[DFT (PBE)] Cu5In3O4 in Pm: cell volume V = 210.3 Å³, number of formula units Z = 1
[CHGNet 0.3.0 (machine-learned potential)] FePdNi4 in C2/m: volume of the unit cell = 140.8 Å³, number of atoms in the cell = 12, volume per atom = 11.73 Å³
[r2SCAN+rVV10] Hf2SSe3 in P-1: conventional cell volume (12 atoms) = 302.7 Å³, volume per atom = 25.22 Å³
[DFT (r2SCAN)] Sn4PtIrCaSr in Amm2: unit cell volume (16 atoms) = 378.3 Å³, volume per atom = 23.65 Å³